formula  space group  functional  complexity factor of the electrons by G0W0  electron mass by G0W0, in the lightest direction [mₑ]  electron mass by G0W0, in the heaviest direction [mₑ]  assured complexity factor of the electrons by G0W0  assured density-of-states mass of the electrons by G0W0 [mₑ]
ilmenite-type ZnTiO3  R-3  G0W0@r2SCAN  7.7  2.90  6.37  7.5  10.54